{"formula": "Sc3AsS2", "sg": "P-3m1", "xc": "BEEF-vdW", "cell volume (6 atoms) [Å³]": 113.3}
{"formula": "Ba2AuSb", "sg": "Fm-3m", "xc": "r²SCAN+D3(BJ)", "unit-cell volume (Z = 4) [Å³]": 552.0}
{"formula": "Heusler FeCo2Ge", "xc": "PET-OMat-S (machine-learned potential)", "unit cell volume (16 atoms) [Å³]": 188.7}
{"formula": "Au8In", "sg": "I4/mmm", "xc": "PBEsol", "unit-cell volume [Å³]": 316.8, "number of formula units Z": 2}